Simulation summary

formula & space group & method & result \\
\hline
CrRh12Pt3 & P4/mmm & DFT-r2SCAN & conventional cell volume (16 atoms) 223.5 Å³ \\
trigonal Au6Cu3Cs & #162 & DFT-PBE & conventional cell volume 229.8 Å³; number of atoms in the cell 10 \\
monoclinic C2H8IN & #12 & optB88-vdW & conventional cell volume (48 atoms) 530.7 Å³ \\
tetragonal TaTiCrO6 & #102 & DFT-PBE & conventional cell volume 196.6 Å³; number of atoms in the cell 18; volume per atom 10.92 Å³ \\